Calculated properties

cubic ScLa3N [Pm-3m, No. 221] was studied in DFT (r2SCAN), where its unit cell volume (Z = 1) equals 139.1 Å³.
cubic aluminum antimonide (AlSb) [F-43m, No. 216] was studied in RPBE, where its cell volume V equals 247.4 Å³ and its number of formula units Z equals 4.